Calculated properties

| compound | space group | method | remark | result |
|---|---|---|---|---|
| Hg5Cu3 | P4/mmm | GAM | doubtful: it relaxed to a cell whose proportions differ from the given one's by over 8% | heat of formation 0.3 eV per atom |
| AgGa(SeO4)2 | C2/m | HSE06 | - | theoretical minimum vertical gap between the valence and conduction bands 3.38 eV; bandgap calculated with spin–orbit coupling (SOC) 3.17 eV |